| Formula | Space group | Case | Functional | Average isomer shift relative to Ir metal [mm/s] |
|---|---|---|---|---|
| La8Ir4Au | R-3m, #166 | 193Ir nuclear gamma resonance (NGR) spectrum | r2SCAN | 3.71 |
| Nb4RuIr3 | Pmmm, #47 | 193Ir nuclear gamma resonance (NGR) spectrum | r2SCAN | 1.25 |